DFT results

formula & symmetry & functional & result \\
\hline
Ca$_{3}$SnPb$_{2}$Te$_{6}$ & C2/m & PBEsol & unit cell volume 769.8 Å³; number of formula units Z 2 \\
Mg$_{2}$Au$_{3}$Ga$_{2}$ & C2/m & r2SCAN & volume of the conventional unit cell 261.2 Å³; number of atoms in the cell 14; volume per atom 18.66 Å³ \\
Pb4CdSe5 & I4/m & r2SCAN & cell volume (20 atoms) 564.9 Å³ \\
Pb$_{5}$C$_{4}$Ge & Imm2 & PET-OMat-S (machine-learned potential) & unit cell volume (20 atoms) 430.3 Å³ \\
Ta5Nb4 & Fmmm & r2SCAN & unit cell volume 649.4 Å³; number of atoms in the cell 36 \\
Hg$_{2}$Ge$_{2}$N$_{3}$As & C2 & HSE06 & conventional cell volume 265.7 Å³; number of formula units Z 2; volume per atom 16.61 Å³ \\
CoNiAl2 & P4/mmm & SevenNet-l3i5 (machine-learned potential) & cell volume (Z = 1) 47.64 Å³; volume per atom 11.91 Å³ \\
TaNi2 & Fddd & PBE & cell volume V 318.7 Å³; number of atoms in the cell 24; volume per atom 13.28 Å³ \\